Computed values

DFT-PBE predicts that NbZrN2 (P4/mmm, No. 123) has a unit cell volume (4 atoms) of 45.72 Å³ and a volume per atom of 11.43 Å³.

DFT-r2SCAN predicts that In3CuSb2Se2 (P-4m2, No. 115) has a unit cell volume (8 atoms) of 237.5 Å³ and a volume per atom of 29.68 Å³.